Computed values

r2SCAN predicts that PrPd3S4 (Pm-3n) has a cell volume (16 atoms) of 308.0 Å³. r2SCAN+U+rVV10 gives C10H14MnO12 (C2/c) a unit cell volume (Z = 4) of 1332 Å³.